Calculated properties

formula  space group  functional  result
MgIn₇  No. 225  DFT-PBEsol  unit cell volume (Z = 4) 790.9 Å³
FeSi-type ruthenium monosilicide  No. 198  PET-OMAD-S (machine-learned potential)  unit cell volume (8 atoms) 103.0 Å³
LaRhGe  No. 129  DFT-PBEsol  unit cell volume 126.9 Å³; number of atoms in the cell 6
CaCu5  P6/mmm  DFT-PBE  unit cell volume (Z = 1) 91.78 Å³; volume per atom 15.30 Å³
W2MoO9  P-3m1  MACE-MPA-0 (machine-learned potential)  unit cell volume 172.2 Å³; number of formula units Z 1
HgAu₂SiTe₄  No. 82  r2SCAN+rVV10  unit cell volume (Z = 2) 486.1 Å³
Ag₅F₆  No. 12  DFT-PBEsol  unit cell volume 323.8 Å³; number of atoms in the cell 22; volume per atom 14.72 Å³
CaVSe₃  No. 62  r2SCAN+rVV10  unit cell volume (20 atoms) 433.7 Å³
CaRh₃GaGe  No. 187  SevenNet-0 (machine-learned potential)  unit cell volume (Z = 1) 105.9 Å³
BaPbS₂  No. 6  WC  unit cell volume 118.0 Å³; number of formula units Z 1; volume per atom 29.50 Å³
hexagonal diamond elemental tin  -  DFT-PBEsol  unit cell volume (4 atoms) 138.4 Å³
KBiTe2  R-3m  DFT-PBE  unit cell volume (hexagonal axes, Z = 3) 456.5 Å³